Calculated properties

At the PBEsol+DMFT level, La2Cu2S5 (P42/m) shows an electronic heat capacity coefficient γ of 8.811 mJ/(mol K²).
At the PBEsol+DMFT level, orthorhombic Mo5Sn intermetallic (Cmmm, No. 65) shows an electronic heat capacity coefficient γ of 15.450 mJ/(mol K²).
In the lab, MgCl2 (R-3m) shows a heat capacity of 71.38 J/(mol K) (chloromagnesite, 298 K). At the r²SCAN+rVV10 level, alpha-MgCl2 (R-3m) shows an isochoric heat capacity (50 K) of 14.4 J/(mol K), an isochoric heat capacity (100 K) of 39.3 J/(mol K), an isochoric heat capacity (200 K) of 61.8 J/(mol K), an isochoric heat capacity (298 K) of 68.4 J/(mol K), an isochoric heat capacity (600 K) of 73.2 J/(mol K) and an isochoric heat capacity (1000 K) of 74.1 J/(mol K).
At the r2SCAN meta-GGA level, monoclinic B2BaLaO6 (C2/c, No. 15) shows an energy above hull of 89 meV/atom, a cohesive energy of 6.46 eV/atom, a states at Fermi level of 0.33 per eV per atom, an unenhanced Sommerfeld coefficient of 7.8 mJ/(mol K²) and a density of 4.47 g/cm³.
According to r2SCAN meta-GGA, rhombohedral ordered PdIn0.25Al0.75 (R-3m, No. 166) has an energy above hull of 56 meV/atom, a cohesive energy of 4.48 eV/atom, a states at Fermi level of 0.32 per eV per atom, an unenhanced Sommerfeld coefficient of 1.48 mJ/(mol K²) and a density of 8.55 g/cm³.
At the r2SCAN meta-GGA level, rhombohedral CmAuAl4Ge2 (R-3m, No. 166) shows an energy above hull of 0.0 meV/atom, a cohesive energy of 4.15 eV/atom, a states at Fermi level of 0.18 per eV per atom, an unenhanced Sommerfeld coefficient of 0.52 ×10⁻⁴ k_B/K per atom, a density of 7.21 g/cm³ and a net moment of 7.11 μB per formula unit.
According to r²SCAN+U, CdCo(AsO4)(OH) (Pnma) has an isochoric heat capacity (50 K) of 34.2 J/(mol K), an isochoric heat capacity (100 K) of 73.8 J/(mol K), an isochoric heat capacity (200 K) of 126.0 J/(mol K), an isochoric heat capacity (298 K) of 156.6 J/(mol K), an isochoric heat capacity (600 K) of 195.3 J/(mol K) and an isochoric heat capacity (1000 K) of 209.7 J/(mol K).
At the PBEsol+DMFT level, orthorhombic ruthenium aluminum boride Ru3Al2B2(100) (Cmmm, No. 65) (film thickness 4.5 Å) shows an electronic heat capacity coefficient γ of 16.849 mJ/(mol K²).
At the r²SCAN+rVV10 level, monoclinic sodium magnesium uranium telluride Na3Mg2UTe6 (C2/m, No. 12) shows a vibrational entropy (50 K) of 85 J/(mol K), a vibrational entropy (100 K) of 217 J/(mol K), a vibrational entropy (200 K) of 398 J/(mol K), a vibrational entropy (298 K) of 512 J/(mol K), a vibrational entropy (600 K) of 719 J/(mol K) and a vibrational entropy (1000 K) of 871 J/(mol K).
At the r2SCAN meta-GGA level, BaNi2Sb2 (C2/m) shows an energy above hull of 0.0 meV/atom, a cohesive energy of 3.89 eV/atom, a states at Fermi level of 0.65 per eV per atom, an unenhanced Sommerfeld coefficient of 7.65 mJ/(mol K²), a density of 7.13 g/cm³ and a formation energy with spin-orbit coupling of -0.600 eV/atom.
According to r²SCAN+rVV10, amorphous indium-tin-selenium (14 at.% In, 8 at.% Sn and 78 at.% Se) (remark: a learned potential made the glass) has a vibrational entropy at 300 K of 5.20 k_B per atom and a zero-point energy of 23.8 meV/atom.
At the r²SCAN+rVV10 level, monoclinic lanthanum scandium selenide La3Sc2Se7 (C2/m, No. 12) shows an energy above hull of 37 meV/atom, a cohesive energy of 5.51 eV/atom, a states at Fermi level of 0.14 per eV per atom, an unenhanced Sommerfeld coefficient of 4.1 mJ/(mol K²) and a density of 5.59 g/cm³.
According to r²SCAN+rVV10, orthorhombic lanthanum manganese indium selenide La2MnInSe5 (Cmc21, No. 36) has an energy above hull of 75 meV/atom, a cohesive energy of 4.71 eV/atom, a states at Fermi level of 0.04 per eV per atom, an unenhanced Sommerfeld coefficient of 0.81 mJ/(mol K²) and a density of 6.19 g/cm³.
At the r2SCAN meta-GGA level, Mg4AuGa (R-3m) shows an energy above hull of 74 meV/atom, a cohesive energy of 2.46 eV/atom, a states at Fermi level of 0.36 per eV per atom, an unenhanced Sommerfeld coefficient of 5.04 mJ/(mol K²), a density of 4.57 g/cm³ and a formation energy with spin-orbit coupling of -0.285 eV/atom.
At the r²SCAN+rVV10 level, amorphous Hf17.7Ta10.9Y3.5O67.9 (remark: a learned potential made the glass) shows a vibrational entropy at 300 K of 2.42 k_B per atom and a zero-point energy of 69.0 meV/atom.
At the PBEsol+DMFT level, tetragonal Y5Pd4In intermetallic (P4/mmm, No. 123) shows an electronic heat capacity coefficient γ of 13.83 mJ/(mol K²).
According to PBEsol+DMFT, tetragonal Al2CoHf2Ir2Ni (P-4m2, No. 115) (ε_[100] = -1%, uniaxial) has an electronic heat capacity coefficient γ of 22.144 mJ/(mol K²).
At the r2SCAN meta-GGA level, orthorhombic calcium nickel phosphide Ca3Ni6P5 (Pmmn, No. 59) shows an energy above hull of 54 meV/atom, a cohesive energy of 4.51 eV/atom, a states at Fermi level of 0.62 per eV per atom, an unenhanced Sommerfeld coefficient of 20.3 mJ/(mol K²) and a density of 5.08 g/cm³.
According to r2SCAN meta-GGA, tetragonal MnPd4Pt4 intermetallic (I4/mmm, No. 139) has an energy above hull of 20 meV/atom, a cohesive energy of 4.93 eV/atom, a states at Fermi level of 0.99 per eV per atom, an unenhanced Sommerfeld coefficient of 21.06 mJ/(mol K²), a density of 15.49 g/cm³ and a formation energy with spin-orbit coupling of -0.216 eV/atom.
According to r2SCAN meta-GGA, tetragonal lanthanum iridium platinum silicide La2IrPt3Si4 (P-4m2, No. 115) has an energy above hull of 21 meV/atom, a cohesive energy of 6.24 eV/atom, a states at Fermi level of 0.55 per eV per atom, an unenhanced Sommerfeld coefficient of 12.9 mJ/(mol K²), a density of 10.76 g/cm³ and a formation energy with spin-orbit coupling of -1.159 eV/atom.
According to r²SCAN+rVV10, tetragonal Ba2MgPd4Bi3 intermetallic (P-4m2, No. 115) has an energy above hull of 54 meV/atom, a cohesive energy of 3.87 eV/atom, a states at Fermi level of 0.48 per eV per atom, an unenhanced Sommerfeld coefficient of 11.4 mJ/(mol K²), a density of 8.90 g/cm³ and a formation energy with spin-orbit coupling of -0.664 eV/atom.
According to r2SCAN meta-GGA, hexagonal CmNi2Pt3 (P6/mmm, No. 191) has an energy above hull of 9 meV/atom, a cohesive energy of 5.64 eV/atom, a states at Fermi level of 0.85 per eV per atom, an unenhanced Sommerfeld coefficient of 2.41 ×10⁻⁴ k_B/K per atom, a density of 16.04 g/cm³ and a net moment of 6.94 μB per formula unit.
At the r2SCAN meta-GGA level, hexagonal RbNa6Hg4 intermetallic (P-6m2, No. 187) shows an energy above hull of 19 meV/atom, a cohesive energy of 1.01 eV/atom, a states at Fermi level of 0.44 per eV per atom, an unenhanced Sommerfeld coefficient of 11.3 mJ/(mol K²), a density of 4.98 g/cm³ and a formation energy with spin-orbit coupling of -0.220 eV/atom.
At the r2SCAN meta-GGA level, tetragonal strontium copper phosphide SrCu4P3 (P4/mmm, No. 123) shows an energy above hull of 9 meV/atom, a cohesive energy of 3.90 eV/atom, a states at Fermi level of 0.28 per eV per atom, an unenhanced Sommerfeld coefficient of 5.28 mJ/(mol K²) and a density of 5.88 g/cm³.